DFT results

At the HSE06 hybrid DFT level, amorphous Al61Si39 oxynitride with 14% N (remark: a learned potential made the glass) shows a calculated gap with tail states of 4.559 eV.

According to HSE06 hybrid DFT, amorphous silicon aluminum tantalum oxide (Si0.68Al0.21Ta0.11O1.95) (remark: a learned potential made the glass) has a calculated gap with tail states of 5.151 eV.